Zn<sub>2</sub>CuZr<sub>3</sub> (P4mm, no. 99) by r²SCAN → conventional cell volume 108.8 Å³, number of atoms in the cell 6, volume per atom 18.13 Å³
HfWO5 (Pmn21) by PBEsol → conventional cell volume (Z = 2) 197.7 Å³